We ran SG4 on trigonal Y2SSeH2(11-20) surface (P-3m1, #164) (5.6 Å film) and found that its surface ionization potential (IP) is 4.64 eV. When a Pb-on-Zn substitution (site 1 of 2) in 4H-zinc(II) sulfide (1 in 16) is calculated with r²SCAN, the energy of substitution is 2.28 eV. We ran r²SCAN+rVV10 on rhombohedral Cs2Rb2HgP2 (R-3m, #166) and found that its effective mass of electrons in the (001) plane is 0.36 m_0 and its electron effective mass me* along the c direction is 0.25 m_0. When hexagonal LaNi6Ge4 (P-6m2, #187) is calculated with r²SCAN, the incompressibility is 155 GPa. When a Ga antisite on the N site in gallium(III) nitride is calculated with r²SCAN with HSE06 band edges (remark: further charges may be stable), the (+/0) donor level above the valence band is 2.10 eV, the (+/0) donor level below the conduction band is 1.10 eV, the (0/-) acceptor level above the valence band is 2.40 eV and the (0/-) acceptor level below the conduction band is 0.79 eV. When Ta3Pd2PtIn3 (P-62m) is calculated with GGA-PBEsol, the calculated VBM–CBM gap is 0.00 eV. When F-43m InP(100)/F-43m CdSe(100), coincidence cell 4 is calculated with HSE06 (remark: this method missed its lab check), the electron barrier from CdSe into InP is 0.10 eV. We ran GGA-PBEsol on monoclinic Rb2HOBr (P21/m, #11) (+1% uniaxial strain along [001], other dimensions held) and found that its εs is 6.8. When AlN(0001) covered by ScB2 is calculated with r²SCAN, the interface energy is 1.60 J/m^2. When orthorhombic NaAgPdSe2 (Cmc21, #36) is calculated with HSE06, the calculated direct gap Eg^dir is 1.41 eV and the calculated band-gap energy (incl. SOC) is 0.52 eV. When monoclinic Ca2PdP (P21/m, #11) is calculated with r²SCAN, the electric field gradient Vzz at P is -2.19 ×10²¹ V/m² and the P-site field-gradient asymmetry parameter is 0.04. We ran LDA on cubic Ru2Si (Fm-3m, #225) and found that its density of states N(E) averaged over approximately EF ± 0.2 eV is 1.066 states/eV per atom and its Fermi velocity averaged over the Fermi surface is 5.108 10⁵ m/s.